Compound, Symmetry, Method, Result
Sc2IrCu, "Fm-3m, #225", GGA-PBEsol, cell volume (Z = 4) 262.0 Å³
YBiO4, "C2/c, #15", r²SCAN, cell volume (24 atoms) 316.6 Å³
B4PBiSb2, "R3m, #160", GGA-PBEsol, "unit-cell volume (hexagonal axes, 24 atoms) 403.0 Å³"
chalcopyrite silver gallium diselenide, "I-42d, #122", r2SCAN+rVV10, unit cell volume (Z = 4) 391.5 Å³
half-Heusler TmPtBi, -, r²SCAN, unit cell volume 292.3 Å³; number of formula units Z 4
Pb2Nb2O3(SeO3)4, C2/c, optB88-vdW, unit cell volume 1453 Å³; number of atoms in the cell 92; volume per atom 15.79 Å³
In4SeS3, "Pmn21, #31", r2SCAN+rVV10, volume of the conventional unit cell 482.9 Å³; number of formula units Z 2
Rb2NaTa3Se9, P-3m1, r²SCAN, unit cell volume 395.3 Å³; number of atoms in the cell 15
KInSe2, "I-42d, #122", GGA-PBE, volume of the unit cell (Z = 4) 552.2 Å³
Hf4AlC2, "P63/mmc, #194", r2SCAN+rVV10, conventional cell volume (Z = 2) 228.5 Å³; volume per atom 16.32 Å³
Cu2CdSiTe4, Ama2, HSE, unit cell volume (Z = 4) 910.0 Å³
ordered Cd0.5Hg0.5O, "P4/mmm, #123", SevenNet-l3i5 (machine-learned potential), volume of the conventional unit cell (4 atoms) 57.44 Å³
TaWRh3Co3, "P-4m2, #115", GGA-PBE, cell volume 106.1 Å³; number of formula units Z 1; volume per atom 13.26 Å³
Ta3VRh4, I4/mmm, DFT-LDA, unit cell volume 233.1 Å³; number of formula units Z 2; volume per atom 14.57 Å³
Ca6NAsBi2, Fm-3m, MACE-MPA-0 (machine-learned potential), cell volume (40 atoms) 1119 Å³; volume per atom 27.97 Å³
rock-salt LiBr, Fm-3m, GGA-PBE, unit cell volume (8 atoms) 167.5 Å³
CsIrPoO6, "Imma, #74", r²SCAN, unit-cell volume (Z = 4) 579.6 Å³
CaMgSi, Pnma, r²SCAN, cell volume V (12 atoms) 273.6 Å³
ilmenite sodium metaantimonate, -, r²SCAN, volume of the conventional unit cell (hexagonal axes) 387.2 Å³; number of atoms in the cell 30
Fe6CoAl, P4/mmm, r²SCAN, cell volume (Z = 1) 94.80 Å³
TlPbI3, Pm-3m, GGA-PBEsol, volume of the unit cell (5 atoms) 236.4 Å³
EuCo2P2, I4/mmm, r²SCAN, unit cell volume (Z = 2) 154.2 Å³
La3Pt4ZnCd3, Cm, r²SCAN, unit cell volume (22 atoms) 494.6 Å³
Dy3HgC, "Pm-3m, #221", r2SCAN+rVV10, unit-cell volume 114.7 Å³; number of formula units Z 1
Hf3SiO8, "C2/m, #12", MACE-MPA-0 (machine-learned potential), unit cell volume (Z = 2) 273.5 Å³
AuBi2As, "R3m, #160", r2SCAN+rVV10, unit cell volume (hexagonal axes) 310.0 Å³; number of atoms in the cell 12
LiScHfO4, "P2/m, #10", HSE, cell volume 86.52 Å³; number of formula units Z 1
zinc-blende Si0.5Ge0.5, "F-43m, #216", DFT-LDA, unit-cell volume 168.6 Å³; number of atoms in the cell 8
MnVF5, C2/c, GGA-PBE, unit cell volume (28 atoms) 381.6 Å³
BaPtBi, P-6m2, r²SCAN, unit cell volume (Z = 1) 94.17 Å³
Ga4Sb3Bi, P-4m2, GGA-PBE, conventional cell volume 246.3 Å³; number of atoms in the cell 8
Co3PtNi2, I41/amd, PET-OMat-S (machine-learned potential), cell volume V (Z = 4) 281.1 Å³; volume per atom 11.71 Å³